Calculated properties

[RPBE] chalcopyrite cadmium tin arsenide (110) surface (remark: relaxed again to a volume 12% larger than its try's): adsorption energy of atomic hydrogen at the GGA-RPBE level = 0.05 eV
[r²SCAN] PdCd2In [P63/mmc, #194]: bare plasma frequency ω_pl = 6.39 eV, √⟨v_F²⟩ = 11.3 ×10⁵ m/s, resistivity–mean free path product (ρλ) = 14.1 ×10⁻¹⁶ Ω m², lowest free-carrier plasma energy = 4.70 eV, max. plasma freq. = 7.08 eV, ρλ product along the best axis = 12.0 ×10⁻¹⁶ Ω m²